Computed values

With r2SCAN, we obtain for monoclinic Al1 Br3 in P2$_1$/c, no. 14 a conventional cell volume of 567.4 Å³ and a number of atoms in the cell of 16. Calculations on TlCeSe2 in R-3m with r2SCAN yield a conventional cell volume (hexagonal axes, 12 atoms) of 380.6 Å³.